First-principles data

## MnP-type ZrTe (Pnma)
r²SCAN results
plasma frequency: 1.97 eV
rms Fermi velocity: 3.10 ×10⁵ m/s
resistivity times mean free path: 42.3 ×10⁻¹⁶ Ω m²
lowest plasma frequency: 1.66 eV
highest plasma frequency: 2.19 eV
resistivity times mean free path along best axis: 33.2 ×10⁻¹⁶ Ω m²

## GaZrO$_{4}$ (C2/m)
r²SCAN results
largest atomic moment: 0.56 μB
magnetisation: 0.00 T
lead of parallel spins over the best other order: -10 meV per magnetic atom

## HfGe$_{2}$O$_{6}$ (C2/c), Cl$_{\mathrm{O}}$ defect, 8f (0.13, 0.49, 0.95)
r2SCAN with HSE06 band edges results
emission width at 300 K (hole capture at charge -1): 0.73 eV

## PtSe2 (Fd-3m), on the lattice of PtS2
HSE06 results
computed smallest direct gap: 1.276 eV

## MoGe$_{2}$ (P6$_{2}$22), (0001) surface plane, 9.0 Å thick film
r²SCAN results
work function: 4.3 eV

## ScTa2S6 (C2/m)
r2SCAN+rVV10 results
remark: metallic, and in good metals electrons carry most of the heat
bulk over shear modulus: 1.43
longitudinal sound speed: 3.85 km/s
transverse sound speed: 2.31 km/s
mean sound speed: 2.56 km/s
Debye temperature: 277 K
minimum lattice thermal conductivity: 0.63 W/(m K)

## MnAu7In2Sb2 (I4/mmm), 121Sb Mössbauer spectrum
r²SCAN results
isomer shift against InSb (Sb): -2.39 mm/s
quadrupole coupling (Sb): 1.45 mm/s
field gradient Vzz (Sb): -3.31 ×10²¹ V/m²
field gradient's asymmetry (Sb): 0.12

## Ag$_{3}$H$_{2}$F (I4/mmm)
PBEsol results
lowest optical phonon at the zone centre (negative if imaginary): -336.4 cm⁻¹

## Mn$_{2}$O(PO$_{4}$) (C2/c)
r2SCAN+U results
electron mass (at 8° from c): 1.5 m_e
electron mass (at 8° from the normal to the bc plane): 17 m_e
electron mass (along b): 40 m_e

## Zr$_{2}$TiNbN$_{4}$ (P$\bar{6}$m2), Zr$_{\mathrm{Nb}}$[0] defect, relative to the pure elements, supercell of 72 atoms
r2SCAN+D3(BJ) results
defect formation energy: -1.2 eV

## Sc$_{2}$FeSi$_{2}$ (C2/m)
r²SCAN results
remark: metallic, and in good metals electrons carry most of the heat
bulk over shear modulus: 1.39
longitudinal sound speed: 7.28 km/s
transverse sound speed: 4.40 km/s
mean sound speed: 4.87 km/s
Debye temperature: 570 K
minimum lattice thermal conductivity: 1.4 W/(m K)

## ZnCoTi(PO$_{4}$)$_{3}$ (R3c)
r2SCAN+U results
rms displacement at 298 K (Zn, c): 0.074 Å
rms displacement at 298 K (Zn, perpendicular to c): 0.129 Å
rms displacement at 298 K (Co, c): 0.069 Å
rms displacement at 298 K (Co, perpendicular to c): 0.082 Å
rms displacement at 298 K (Ti, c): 0.065 Å
rms displacement at 298 K (Ti, perpendicular to c): 0.073 Å